Calculated properties

[HSE06 hybrid DFT] stannous sulfate (space group I4₁/amd, No. 141): unit cell volume = 349.0 Å³, number of formula units Z = 4, volume per atom = 14.54 Å³
[r2SCAN+D3(BJ)] YZnSn (space group P6₃/mmc, No. 194): unit cell volume = 132.5 Å³, number of formula units Z = 2
[r2SCAN meta-GGA] zirconium nickel tin half-Heusler: volume of the unit cell = 228.8 Å³, number of formula units Z = 4
[HISS+SOC] Sc3AlN (space group Pm-3m): unit cell volume (Z = 1) = 84.65 Å³
[r2SCAN+D3(BJ)] WHf2TiS5Se3 (space group Pm): unit-cell volume = 256.8 Å³, number of formula units Z = 1
[r2SCAN+D4] Cs₅AuS₂Se (space group P4/mmm, No. 123): volume of the conventional unit cell = 467.6 Å³, number of formula units Z = 1
[r2SCAN meta-GGA] Hf3RhFe2Al3 (space group P-62m): unit-cell volume (Z = 1) = 141.8 Å³
[r2SCAN+U] Sm2MnScO6 (space group P-1): cell volume V (20 atoms) = 243.8 Å³
[SG4] Pt₅Ag₄ (space group I4/mmm, No. 139): unit cell volume = 279.5 Å³, number of atoms in the cell = 18
[r2SCAN meta-GGA] Tl-2201 (Tl-2201) (space group I4/mmm, No. 139): unit cell volume = 352.0 Å³, number of formula units Z = 2, volume per atom = 16.00 Å³
[DFT (PBE)] CoMn₃Te₄ (space group C2/m, No. 12): cell volume V = 344.7 Å³, number of formula units Z = 2
[HSE06 hybrid DFT] InGa₂N₂As (space group P3m1, No. 156): volume of the unit cell = 97.27 Å³, number of atoms in the cell = 6
[DFT (PBEsol)] In₄PAs₃ (space group Pmm2, No. 25): unit cell volume = 220.2 Å³, number of formula units Z = 1
[r2SCAN+rVV10] Ba₂Ag₅AsSe₅S (space group Cm, No. 8): volume of the unit cell (Z = 2) = 681.5 Å³
[r2SCAN+rVV10] ThP₂S₆ (space group P4₂/m, No. 84): conventional cell volume = 470.9 Å³, number of atoms in the cell = 18, volume per atom = 26.16 Å³
[PET-OMat-S (machine-learned potential)] SnSi₃ (space group Pmn2₁, No. 31): volume of the unit cell (8 atoms) = 190.5 Å³
[r2SCAN+rVV10] NaNi₃O₆Br (space group P1, No. 1): cell volume = 145.9 Å³, number of formula units Z = 1
[HSEsol] Rb₂CuSbBr₆ (space group I4/m, No. 87): unit cell volume (20 atoms) = 615.4 Å³
[r2SCAN meta-GGA] TaNb₂InC₂ (space group R3m, No. 160): unit cell volume (hexagonal axes, Z = 3) = 254.0 Å³
[r2SCAN meta-GGA] Ni3SnN (space group Pm-3m): unit cell volume (5 atoms) = 57.82 Å³
[r2SCAN meta-GGA] Ag₃Cu₄ (space group Fmmm, No. 69): unit cell volume (Z = 4) = 391.9 Å³, volume per atom = 14.00 Å³
[HSE12] potassium tungstate (space group I-42m, No. 121): volume of the conventional unit cell (14 atoms) = 364.1 Å³
[r2SCAN meta-GGA] Zr₂AlN MAX phase: conventional cell volume = 131.3 Å³, number of atoms in the cell = 8
[r2SCAN meta-GGA] Ti₆InAl (space group P-6m2, No. 187): unit cell volume = 139.1 Å³, number of formula units Z = 1
[PET-OMAD-S (machine-learned potential)] ZrTiN2 (space group R-3m): conventional cell volume (hexagonal axes) = 126.5 Å³, number of atoms in the cell = 12
[r2SCAN meta-GGA] ZrNiGe (space group Pnma, No. 62): unit-cell volume (12 atoms) = 186.5 Å³
[rev-vdW-DF2] VSn₂Pt₂S₁₀ (space group P-3m1, No. 164): cell volume V = 300.7 Å³, number of atoms in the cell = 15
[r2SCAN meta-GGA] Rb₃BiF₆ (space group R-3, No. 148): cell volume V (hexagonal axes, Z = 6) = 1423 Å³
[r2SCAN meta-GGA] magnesium orthotellurate (space group R-3, No. 148): cell volume (hexagonal axes, 60 atoms) = 661.2 Å³, volume per atom = 11.02 Å³
[r2SCAN meta-GGA] LaCuOSe (space group P4/nmm): volume of the unit cell = 144.9 Å³, number of atoms in the cell = 8, volume per atom = 18.11 Å³
[r2SCAN+rVV10] RbOH·3H₂O (space group Cm, No. 8): unit cell volume (Z = 2) = 216.7 Å³
[r2SCAN meta-GGA] Hf₂NbCN₂ (space group I4mm, No. 107): volume of the conventional unit cell (12 atoms) = 139.1 Å³